Ba2AuZn4Al3 (P-4m2) was studied in r2SCAN meta-GGA, where its conventional cell volume (10 atoms) equals 225.7 Å³. Within r2SCAN meta-GGA, RbMnSe2 (I-4m2) is found to have a volume of the unit cell of 227.3 Å³ and a number of atoms in the cell of 8. Ra<sub>2</sub>ThS<sub>6</sub> (radium thorium sulfide) (P4<sub>2</sub>/nmc, No. 137) was studied in r²SCAN+rVV10, where its unit cell volume equals 504.7 Å³, its number of atoms in the cell equals 18 and its volume per atom equals 28.04 Å³. orthorhombic Cd3SeSTe (No. 20) was studied in revPBE0, where its unit cell volume equals 727.1 Å³ and its number of atoms in the cell equals 24.